Within r2SCAN, TaW₃ [Immm] (-2% biaxial strain parallel to (001)) is found to have a longest distance from Ta to its first shell of neighbours of 2.811 Å and a strain normal to the (001) plane of 1.880 %.